{"compound": "alpha-Ca", "experiment": "linear thermal expansion coefficient = 22 10⁻⁶/K (fcc, 298 K), Grüneisen parameter = 1.16 (from cV/beta extrapolated to 0 K), heat capacity = 25.31 J/(mol K) (α, fcc, 298 K), standard entropy = 9.9 cal/(mol K) (α, 298 K)", "method": "DFT-PBEsol", "mean linear thermal expansion coefficient at 300 K [10⁻⁶/K]": 20.12, "mean Grüneisen parameter at 300 K": 1.055, "heat capacity at constant pressure at 300 K [J/(mol K)]": 25.60, "entropy at 298.15 K [J/(mol K)]": 42.20}
{"compound": "Nb2AsP3", "space_group": "Cm, No. 8", "method": "DFT-PBEsol", "mean linear thermal expansion coefficient at 300 K [10⁻⁶/K]": 5.712, "mean Grüneisen parameter at 300 K": 1.201, "heat capacity at constant pressure at 300 K [J/(mol K)]": 131.46, "entropy at 298.15 K [J/(mol K)]": 136.50}
{"compound": "Ti3Hf", "space_group": "Pm-3m, No. 221", "method": "DFT-PBEsol", "mean linear thermal expansion coefficient at 300 K [10⁻⁶/K]": 8.416, "mean Grüneisen parameter at 300 K": 1.207, "heat capacity at constant pressure at 300 K [J/(mol K)]": 101.24, "entropy at 298.15 K [J/(mol K)]": 153.60}
{"compound": "cubic CdS", "space_group": "F-43m, No. 216", "experiment": "CdS (hexagonal, P63mc): linear thermal expansion coefficient = 4 10⁻⁶/K (300 K); CdS (wurtzite, P63mc): Grüneisen parameter = -0.8 (low-temperature limit, from thermal expansion), heat capacity = 47.3 J/(mol K) (300 K), standard entropy = 71 J/(mol K) (298 K)", "method": "PET-OMAD-S (machine-learned potential)", "mean linear thermal expansion coefficient at 300 K [10⁻⁶/K]": 3.547, "mean Grüneisen parameter at 300 K": 0.413, "heat capacity at constant pressure at 300 K [J/(mol K)]": 46.42, "entropy at 298.15 K [J/(mol K)]": 72.94}
{"compound": "rocksalt AgCl", "space_group": "Fm-3m, No. 225", "experiment": "linear thermal expansion coefficient = 30 10⁻⁶/K (293 to 333 K), Grüneisen parameter = 2.08, heat capacity = 51.6 J/(mol K) (300 K), standard entropy = 23 cal/(mol K) (298 K, heat capacity integration)", "method": "DFT (LDA)", "mean linear thermal expansion coefficient at 300 K [10⁻⁶/K]": 20.49, "mean Grüneisen parameter at 300 K": 2.061, "heat capacity at constant pressure at 300 K [J/(mol K)]": 50.30, "entropy at 298.15 K [J/(mol K)]": 90.60}
{"compound": "B2 LuAu", "space_group": "Pm-3m", "method": "PET-OMAD-S (machine-learned potential)", "mean linear thermal expansion coefficient at 300 K [10⁻⁶/K]": 14.98, "mean Grüneisen parameter at 300 K": 2.239, "heat capacity at constant pressure at 300 K [J/(mol K)]": 50.88, "entropy at 298.15 K [J/(mol K)]": 109.20}
{"compound": "rocksalt TaC", "system": "at 7.5 GPa", "experiment": "TaC (B1 (NaCl), Fm-3m) at ambient pressure: linear thermal expansion coefficient = 6.3 10⁻⁶/K (MC_x); TaC (Fm-3m) at ambient pressure: standard entropy = 42.218 J/(mol K) (298 K); TaC (rock salt (B1), Fm-3m) at ambient pressure: heat capacity = 36.76 J/(mol K) (298 K)", "method": "DFT-PBEsol", "mean linear thermal expansion coefficient at 300 K [10⁻⁶/K]": 4.668, "mean Grüneisen parameter at 300 K": 1.880, "heat capacity at constant pressure at 300 K [J/(mol K)]": 36.60, "entropy at 298.15 K [J/(mol K)]": 40.00}
{"compound": "YP", "space_group": "Fm-3m", "method": "DFT-PBEsol", "mean linear thermal expansion coefficient at 300 K [10⁻⁶/K]": 8.930, "mean Grüneisen parameter at 300 K": 1.426, "heat capacity at constant pressure at 300 K [J/(mol K)]": 45.94, "entropy at 298.15 K [J/(mol K)]": 54.76}
{"compound": "B2 RuTi", "space_group": "Pm-3m, No. 221", "method": "PET-OMAD-S (machine-learned potential)", "mean linear thermal expansion coefficient at 300 K [10⁻⁶/K]": 7.760, "mean Grüneisen parameter at 300 K": 1.787, "heat capacity at constant pressure at 300 K [J/(mol K)]": 46.16, "entropy at 298.15 K [J/(mol K)]": 53.68}
{"compound": "LiCuGa2Te4", "space_group": "I-4", "method": "PET-OMAD-S (machine-learned potential)", "mean linear thermal expansion coefficient at 300 K [10⁻⁶/K]": 9.693, "mean Grüneisen parameter at 300 K": 0.843, "heat capacity at constant pressure at 300 K [J/(mol K)]": 189.60, "entropy at 298.15 K [J/(mol K)]": 314.88}
{"compound": "B2 WTa", "method": "DFT-PBEsol", "mean linear thermal expansion coefficient at 300 K [10⁻⁶/K]": 5.241, "mean Grüneisen parameter at 300 K": 1.715, "heat capacity at constant pressure at 300 K [J/(mol K)]": 49.00, "entropy at 298.15 K [J/(mol K)]": 69.62}
{"compound": "rocksalt RbBr", "experiment": "linear thermal expansion coefficient = 37 10⁻⁶/K (NaCl structure, 283 K, dilatometer), Grüneisen parameter = 1.43 (NaCl structure, 298 K, thermodynamic), heat capacity = 52.84 J/(mol K) (298 K), standard entropy = 108.3 J/(mol K) (298.2 K, heat capacity integration)", "method": "PET-OMAD-S (machine-learned potential)", "mean linear thermal expansion coefficient at 300 K [10⁻⁶/K]": 43.18, "mean Grüneisen parameter at 300 K": 1.657, "heat capacity at constant pressure at 300 K [J/(mol K)]": 52.60, "entropy at 298.15 K [J/(mol K)]": 108.78}